Calculations on ditungsten boride (space group I4/mcm) with GGA-PBEsol yield a cell volume (12 atoms) of 145.9 Å³.